Simulation summary

| Crystal | Symmetry | Theory | Result |
|---|---|---|---|
| Ba2TlVO6 | Fm-3m | SevenNet-l3i5 (machine-learned potential) | conventional cell volume (40 atoms) 585.3 Å³; volume per atom 14.63 Å³ |
| ZnNi2O4 spinel | - | SevenNet-0 (machine-learned potential) | unit-cell volume (Z = 8) 579.2 Å³; volume per atom 10.34 Å³ |